First-principles data

* CsInI2 in R-3m, #166: LDA direction-averaged hole mass mh (harmonic mean) 1.059 m₀, VRH shear modulus G 6.38 GPa, Young's modulus E in the Hill approximation 17.06 GPa, C11 25.67 GPa, C12 9.94 GPa
* Ba2ThPoO6 in R-3, #148: r²SCAN formation enthalpy -2.8 eV per atom
* ZnGa2O4 in Imma, Li on Zn's site: r2SCAN with HSE06 band edges (remark: further charges may be stable) N_unpaired (q = 0) 1, N_unpaired (q = -1) 0.00
* CsLuP2S6 in P-1: HSE06 calculated bandgap energy 3.5 eV
* Sr2Ag3In in Cm, #8, in the Ba2Ag3In lattice: HSE06 calculated bandgap energy 0.0 eV
* Ca16CeSi7O32 in Pm: PBE0 cell volume per atom 14 Å^3/atom
* Sr3Rh7B2 in R-3m: r²SCAN N_4d(EF) of Sr in states/(eV·Sr atom) 0.22, N_4d(EF) of Rh in states/(eV·Rh atom) 0.78, N_2p(EF) of B in states/(eV·B atom) 0.19
* NaAsTi2O6 in C2/m, #12: HSE06 cell volume per atom 13 Å^3/atom